DFT results

Ba2UMg2As4 (C2/m)
functional: r2SCAN+rVV10
ΔE_hull: 14 meV/atom
cohesive energy: 4.11 eV atom⁻¹
electronic DOS g(EF): 0.21 per eV per atom
γ_band: 4.41 mJ/(mol K²)
ρ_calc: 5.78 g/cc
E_form (SOC): -1.183 eV atom⁻¹

Ba2HfRuO6 (Fm-3m)
functional: DFT-r2SCAN
ΔE_hull: 10 meV/atom
cohesive energy: 6.22 eV atom⁻¹
electronic DOS g(EF): 0.27 per eV per atom
γ_band: 6.3 mJ/(mol K²)
ρ_calc: 7.92 g/cc
E_form (SOC): -2.845 eV atom⁻¹